Simulation summary

crystal & symmetry & method & remark & total magnetic moment [μB/formula unit] \\
\hline
NdCuSn$_3$ & I4mm & rMS-RPBEl & not the ground state & 3.69 \\
lead hexaferrite (PbFe$_{12}$O$_{19}$) & - & revPBE+D3 & D3 may have made this false & 19.99 \\